At the r2SCAN level, Li2ClF (space group P4/mmm) shows a unit-cell volume of 51.44 Å³ and a number of atoms in the cell of 4.

At the PBEsol level, Co2NiCu (space group R3m) shows a cell volume V (hexagonal axes) of 127.2 Å³ and a number of atoms in the cell of 12.